According to PBE+D3(BJ), ordered In0.5Ga0.5O (space group R3m, no. 160) has a cell volume (hexagonal axes, 12 atoms) of 187.4 Å³.
According to r²SCAN, Ag3(HSeO4)(SeO4) (space group P1, no. 1) has a cell volume of 205.2 Å³ and a number of formula units Z of 1.
At the TM level, PbGe3Te4 (space group Pm-3m, no. 221) shows a cell volume of 223.7 Å³ and a number of formula units Z of 1.
According to r²SCAN, NiSi2P3 (space group Imm2, no. 44) has a cell volume (12 atoms) of 205.7 Å³.
At the MS2 level, dinickel phosphide (Ni2P) (space group P-62m, no. 189) shows a cell volume of 96.93 Å³ and a number of atoms in the cell of 9.
At the PBE level, SnSi4C5 (space group P3m1, no. 156) shows a cell volume of 116.1 Å³, a number of formula units Z of 1 and a volume per atom of 11.61 Å³.
According to r²SCAN+rVV10, Sb8Se3 (space group C2/m, no. 12) has a cell volume of 644.8 Å³ and a number of formula units Z of 2.
According to MACE-MPA-0 (machine-learned potential), InGaPSb (space group R3m, no. 160) has a cell volume (hexagonal axes) of 343.9 Å³ and a number of formula units Z of 3.